{"formula": "MgO4SiZn", "sg": "Cmc2_1, no. 36", "xc": "OFR2", "remark": "doubtful: the cell and its end members may not have kept one structure", "energy of mixing ΔE_mix (reference states: Mg2SiO4 and Zn2SiO4, both in space group Cmc21) [meV/atom]": 0.914}